First-principles data

Within HSE06+SOC, hole carriers in Hf₃N₂O₃ [Cm] is found to have a peak thermoelectric power factor per relaxation time at room temperature of 16 ×10¹⁰ W/(m K² s), a peak thermoelectric power factor per relaxation time at 600 K of 31 ×10¹⁰ W/(m K² s) and a peak thermoelectric power factor per relaxation time at 900 K of 41 ×10¹⁰ W/(m K² s).